Calculations on ZrSc$_4$Zn (P4/mmm) with PBEsol yield a unit-cell volume (Z = 1) of 129.7 Å³ and a volume per atom of 21.61 Å³.